DFT results

LAK gives Y2ZrC3 (P-3m1, No. 164) a N(E) within ~0.2 eV of EF of 0.595 states/eV per atom. BEEF-vdW predicts that V6Nb (R-3, No. 148) has a N(E) within ~0.2 eV of EF of 1.697 states/eV per atom. DFT (r2SCAN) gives Sc5Ag4Li (P4/mmm) a N(E) within ~0.2 eV of EF of 0.825 states/eV per atom, a GH of 27.66 GPa, a Hill-averaged Young's modulus of 73.06 GPa, a c11 of 92.82 GPa, a c12 of 61.03 GPa and a c13 of 55.92 GPa. AM05 gives Hf2WAl3 (R-3m, No. 166) (+1.5% [0001] uniaxial strain) a N(E) within ~0.2 eV of EF of 0.657 states/eV per atom, an energy difference ΔE with respect to the unstrained lattice of 2.746 meV atom⁻¹ and an applied uniaxial stress (σ > 0 for tension) of 3.489 GPa. BEEF-vdW gives LuHBr (R-3m) (on the lattice of LuHCl) a N(E) within ~0.2 eV of EF of 0.127 states/eV per atom. DFT-PBEsol gives MgScPt (Cmcm) a N(E) within ~0.2 eV of EF of 0.641 states/eV per atom, a GH of 42.37 GPa, a Hill-averaged Young's modulus of 112.2 GPa, a polarization-averaged intraband plasma energy of 4.347 eV, a product of resistivity and electron mean free path, averaged over directions of 12.85 10⁻¹⁶ Ω m² and a Poisson's ratio νH in the Hill approximation of 0.324. optB88-vdW+SOC predicts that MgNi3S4 (P-43m) (on the lattice of MnNi3S4) has a N(E) within ~0.2 eV of EF of 0.822 states/eV per atom. r2SCAN+SOC gives Ir2In2B (Immm, No. 71) a N(E) within ~0.2 eV of EF of 0.307 states/eV per atom. LAK predicts that Sc4P3Se (I4/mmm, No. 139) has a N(E) within ~0.2 eV of EF of 0.235 states/eV per atom. PBEsol+D3 predicts that a sheet of GeSeTe (Pmm2, No. 25) (thickness of 5 layers) has a N(E) within ~0.2 eV of EF of 0.338 states/eV per atom. DFT (r2SCAN) gives the (110) surface of Mg3Y2Sc (P4/mmm, No. 123) (5.2 Å thick film) a N(E) within ~0.2 eV of EF of 1.220 states/eV per atom. BEEF-vdW gives CoOBr (Pmmn) a N(E) within ~0.2 eV of EF of 0.219 states/eV per atom. DFT-PBEsol predicts that BiVO3 (R3c) has a N(E) within ~0.2 eV of EF of 0.640 states/eV per atom, a spin polarization near the Fermi level of 99.73 % and a largest atomic spin magnetic moment of 1.767 μ_B. OFR2 predicts that the (110) surface of TiVMoCo (P4mm, No. 99) (10.6 Å thick film) has a N(E) within ~0.2 eV of EF of 1.049 states/eV per atom. r2SCAN+D3(BJ) gives Ti2W2C3 (R-3m) a N(E) within ~0.2 eV of EF of 0.482 states/eV per atom. DFT (r2SCAN) predicts that LaPt4Pd (F-43m, No. 216) has a N(E) within ~0.2 eV of EF of 0.501 states/eV per atom, a polarization-averaged intraband plasma energy of 3.844 eV and a product of resistivity and electron mean free path, averaged over directions of 18.86 10⁻¹⁶ Ω m². MS-PBEl gives the (010) surface of Y2Ni3B6 (Cmmm, No. 65) (12.9 Å thick film) a N(E) within ~0.2 eV of EF of 0.488 states/eV per atom. DFT (r2SCAN) predicts that MgScTa (I4mm, No. 107) has a N(E) within ~0.2 eV of EF of 0.535 states/eV per atom, an average Fermi velocity of 2.762 10⁵ m/s, a GH of 37.57 GPa, a Hill-averaged Young's modulus of 97.07 GPa, a c11 of 182.9 GPa and a c12 of 16.10 GPa. DFT (r2SCAN) gives a (100) film of Mo2CoB2 (roughly 11 angstroms thick) a N(E) within ~0.2 eV of EF of 0.670 states/eV per atom. OFR2 gives AgCu4Al3 (P3m1, No. 156) a N(E) within ~0.2 eV of EF of 0.303 states/eV per atom. r2SCAN+rVV10 predicts that Ta4Mo (R-3m, No. 166) has a N(E) within ~0.2 eV of EF of 1.028 states/eV per atom. WC predicts that ZrTiRu (I4mm, No. 107) has a N(E) within ~0.2 eV of EF of 0.964 states/eV per atom and an average Fermi velocity of 2.939 10⁵ m/s. MS-PBEl gives TiRu5Al4 (P4/mmm) (at 2.5 GPa) a N(E) within ~0.2 eV of EF of 0.722 states/eV per atom. WC predicts that La3AlO (P4/mmm, No. 123) has a N(E) within ~0.2 eV of EF of 0.978 states/eV per atom.